DFT results

AgTeSe in P-3m1 / r2SCAN+rVV10 / enthalpy of formation 0.01 eV/atom
Cs₂PbSF₂ in Pmn2₁, orthorhombic / r2SCAN / enthalpy of formation -2.11 eV/atom
PbMgTi2O6 in R-3 / r2SCAN+rVV10 / enthalpy of formation -2.91 eV/atom
Ag₂Cd intermetallic in P6̄2m, hexagonal, spin polarisation off / r2SCAN / enthalpy of formation -0.03 eV/atom